Calculated properties

HfNi$_6$Ge$_4$ (hafnium nickel germanide) in #187 | r2SCAN meta-GGA (remark: metallic, and in good metals electrons carry most of the heat) | bulk/shear modulus ratio: 2.92 | speed of sound (longitudinal): 5.24 km s⁻¹ | transverse sound velocity: 2.54 km s⁻¹ | average elastic wave velocity v$_m$: 2.86 km s⁻¹ | T$_{Debye}$: 362 K | κ$_L$,min: 1.0 W/m·K
Cr$_2$OSe in #11 | r2SCAN meta-GGA | bulk/shear modulus ratio: 3.52 | speed of sound (longitudinal): 4.77 km s⁻¹ | transverse sound velocity: 2.16 km s⁻¹ | average elastic wave velocity v$_m$: 2.44 km s⁻¹ | T$_{Debye}$: 292 K | κ$_L$,min: 0.82 W/m·K
Y3MgRhIr2In2 in Amm2 | r2SCAN meta-GGA (remark: metallic, and in good metals electrons carry most of the heat) | bulk/shear modulus ratio: 3.08 | speed of sound (longitudinal): 4.16 km s⁻¹ | transverse sound velocity: 1.98 km s⁻¹ | average elastic wave velocity v$_m$: 2.22 km s⁻¹ | T$_{Debye}$: 240 K | κ$_L$,min: 0.59 W/m·K
Ca$_2$TiSn$_2$O$_8$ (calcium titanium tin oxide) in #12 | r2SCAN meta-GGA | bulk/shear modulus ratio: 2.32 | speed of sound (longitudinal): 6.44 km s⁻¹ | transverse sound velocity: 3.37 km s⁻¹ | average elastic wave velocity v$_m$: 3.77 km s⁻¹ | T$_{Debye}$: 473 K | κ$_L$,min: 1.3 W/m·K
Y$_7$RhBr$_{12}$ (yttrium rhodium bromide) in #148 | r²SCAN+rVV10 | bulk/shear modulus ratio: 1.48 | speed of sound (longitudinal): 2.86 km s⁻¹ | transverse sound velocity: 1.70 km s⁻¹ | average elastic wave velocity v$_m$: 1.88 km s⁻¹ | T$_{Debye}$: 179 K | κ$_L$,min: 0.35 W/m·K
Ca-Ag-Au compound Ca$_2$AgAu in #26 | r2SCAN meta-GGA (remark: metallic, and in good metals electrons carry most of the heat) | bulk/shear modulus ratio: 2.40 | speed of sound (longitudinal): 3.41 km s⁻¹ | transverse sound velocity: 1.76 km s⁻¹ | average elastic wave velocity v$_m$: 1.97 km s⁻¹ | T$_{Debye}$: 199 K | κ$_L$,min: 0.44 W/m·K
Sr-Mg-Pt compound SrMgPt in #129 | r2SCAN meta-GGA (remark: metallic, and in good metals electrons carry most of the heat) | bulk/shear modulus ratio: 2.02 | speed of sound (longitudinal): 3.55 km s⁻¹ | transverse sound velocity: 1.94 km s⁻¹ | average elastic wave velocity v$_m$: 2.16 km s⁻¹ | T$_{Debye}$: 221 K | κ$_L$,min: 0.49 W/m·K
Er$_3$Ru$_4$Si$_{12}$ (erbium ruthenium silicide) in #64 | r2SCAN meta-GGA (remark: metallic, and in good metals electrons carry most of the heat) | bulk/shear modulus ratio: 1.53 | speed of sound (longitudinal): 6.58 km s⁻¹ | transverse sound velocity: 3.89 km s⁻¹ | average elastic wave velocity v$_m$: 4.31 km s⁻¹ | T$_{Debye}$: 511 K | κ$_L$,min: 1.3 W/m·K
filled skutterudite CaRu$_4$As$_{12}$ | r2SCAN meta-GGA (remark: metallic, and in good metals electrons carry most of the heat) | bulk/shear modulus ratio: 1.82 | speed of sound (longitudinal): 5.67 km s⁻¹ | transverse sound velocity: 3.19 km s⁻¹ | average elastic wave velocity v$_m$: 3.55 km s⁻¹ | T$_{Debye}$: 401 K | κ$_L$,min: 0.97 W/m·K
Ca-Mg-In-Ga compound CaMgInGa in #216 | r2SCAN meta-GGA (remark: metallic, and in good metals electrons carry most of the heat) | bulk/shear modulus ratio: 3.34 | speed of sound (longitudinal): 3.69 km s⁻¹ | transverse sound velocity: 1.71 km s⁻¹ | average elastic wave velocity v$_m$: 1.92 km s⁻¹ | T$_{Debye}$: 200 K | κ$_L$,min: 0.48 W/m·K
CuCrP$_2$S$_6$ in #14 | r²SCAN+rVV10 | bulk/shear modulus ratio: 1.68 | speed of sound (longitudinal): 4.68 km s⁻¹ | transverse sound velocity: 2.70 km s⁻¹ | average elastic wave velocity v$_m$: 2.99 km s⁻¹ | T$_{Debye}$: 330 K | κ$_L$,min: 0.77 W/m·K
Ca-Sc-Pd compound CaSc$_5$Pd$_6$ in #65 | r2SCAN meta-GGA (remark: metallic, and in good metals electrons carry most of the heat) | bulk/shear modulus ratio: 2.96 | speed of sound (longitudinal): 4.73 km s⁻¹ | transverse sound velocity: 2.28 km s⁻¹ | average elastic wave velocity v$_m$: 2.56 km s⁻¹ | T$_{Debye}$: 289 K | κ$_L$,min: 0.74 W/m·K
Bi$_2$O$_2$Te in #139 | r2SCAN meta-GGA | bulk/shear modulus ratio: 2.25 | speed of sound (longitudinal): 3.67 km s⁻¹ | transverse sound velocity: 1.94 km s⁻¹ | average elastic wave velocity v$_m$: 2.16 km s⁻¹ | T$_{Debye}$: 236 K | κ$_L$,min: 0.56 W/m·K
HfPd$_7$Ge$_2$ (hafnium palladium germanide) in #139 | r2SCAN meta-GGA (remark: metallic, and in good metals electrons carry most of the heat) | bulk/shear modulus ratio: 2.74 | speed of sound (longitudinal): 4.78 km s⁻¹ | transverse sound velocity: 2.37 km s⁻¹ | average elastic wave velocity v$_m$: 2.66 km s⁻¹ | T$_{Debye}$: 313 K | κ$_L$,min: 0.83 W/m·K
La-Pd-Zn compound La$_2$PdZn in #11 | r2SCAN meta-GGA (remark: metallic, and in good metals electrons carry most of the heat) | bulk/shear modulus ratio: 5.24 | speed of sound (longitudinal): 2.97 km s⁻¹ | transverse sound velocity: 1.16 km s⁻¹ | average elastic wave velocity v$_m$: 1.31 km s⁻¹ | T$_{Debye}$: 131 K | κ$_L$,min: 0.33 W/m·K
huntite-type YFe$_3$(BO$_3$)$_4$ in #155 | r²SCAN+U | bulk/shear modulus ratio: 2.99 | speed of sound (longitudinal): 8.02 km s⁻¹ | transverse sound velocity: 3.86 km s⁻¹ | average elastic wave velocity v$_m$: 4.34 km s⁻¹ | T$_{Debye}$: 600 K | κ$_L$,min: 1.9 W/m·K
Hf-Zn-In compound HfZnIn$_2$ in #123 | r2SCAN meta-GGA (remark: metallic, and in good metals electrons carry most of the heat) | bulk/shear modulus ratio: 1.80 | speed of sound (longitudinal): 4.10 km s⁻¹ | transverse sound velocity: 2.31 km s⁻¹ | average elastic wave velocity v$_m$: 2.57 km s⁻¹ | T$_{Debye}$: 284 K | κ$_L$,min: 0.67 W/m·K
In(SeO$_3$)F in #2 | r2SCAN meta-GGA | bulk/shear modulus ratio: 1.48 | speed of sound (longitudinal): 4.25 km s⁻¹ | transverse sound velocity: 2.53 km s⁻¹ | average elastic wave velocity v$_m$: 2.80 km s⁻¹ | T$_{Debye}$: 343 K | κ$_L$,min: 0.88 W/m·K
V-Ir compound VIr$_8$ in #139 | r2SCAN meta-GGA (remark: metallic, and in good metals electrons carry most of the heat) | bulk/shear modulus ratio: 1.61 | speed of sound (longitudinal): 5.63 km s⁻¹ | transverse sound velocity: 3.28 km s⁻¹ | average elastic wave velocity v$_m$: 3.64 km s⁻¹ | T$_{Debye}$: 449 K | κ$_L$,min: 1.2 W/m·K
Ti-Co-Sn compound Ti$_2$Co$_3$Sn in #164 | r2SCAN meta-GGA (remark: metallic, and in good metals electrons carry most of the heat) | bulk/shear modulus ratio: 1.75 | speed of sound (longitudinal): 6.14 km s⁻¹ | transverse sound velocity: 3.49 km s⁻¹ | average elastic wave velocity v$_m$: 3.88 km s⁻¹ | T$_{Debye}$: 483 K | κ$_L$,min: 1.3 W/m·K
NbPN3 in Amm2 | r2SCAN meta-GGA (remark: metallic, and in good metals electrons carry most of the heat) | bulk/shear modulus ratio: 2.62 | speed of sound (longitudinal): 8.81 km s⁻¹ | transverse sound velocity: 4.43 km s⁻¹ | average elastic wave velocity v$_m$: 4.97 km s⁻¹ | T$_{Debye}$: 616 K | κ$_L$,min: 1.7 W/m·K
Mo$_2$N (molybdenum nitride) in #60 | r2SCAN meta-GGA (remark: metallic, and in good metals electrons carry most of the heat) | bulk/shear modulus ratio: 2.52 | speed of sound (longitudinal): 7.09 km s⁻¹ | transverse sound velocity: 3.61 km s⁻¹ | average elastic wave velocity v$_m$: 4.05 km s⁻¹ | T$_{Debye}$: 524 K | κ$_L$,min: 1.5 W/m·K
Ti4CoSb2 in I4/mcm | r2SCAN meta-GGA (remark: metallic, and in good metals electrons carry most of the heat) | bulk/shear modulus ratio: 1.48 | speed of sound (longitudinal): 5.33 km s⁻¹ | transverse sound velocity: 3.18 km s⁻¹ | average elastic wave velocity v$_m$: 3.52 km s⁻¹ | T$_{Debye}$: 396 K | κ$_L$,min: 0.93 W/m·K
La-Ir-Pt compound La$_4$IrPt$_3$ in #25 | r2SCAN meta-GGA (remark: metallic, and in good metals electrons carry most of the heat) | bulk/shear modulus ratio: 3.96 | speed of sound (longitudinal): 3.32 km s⁻¹ | transverse sound velocity: 1.44 km s⁻¹ | average elastic wave velocity v$_m$: 1.63 km s⁻¹ | T$_{Debye}$: 166 K | κ$_L$,min: 0.40 W/m·K